Calculated properties

Q: What does r²SCAN give for Au4La3Sn2 (C2/m)?
A: The states at the Fermi level is 0.27 per eV per atom.